{"formula": "RbK3Na2As2", "sg": "P3m1", "case": "-1% uniaxial strain along [11-20]", "xc": "DFT (PBEsol)", "lowest optical phonon at the zone centre (negative if imaginary) [cm⁻¹]": 49.54}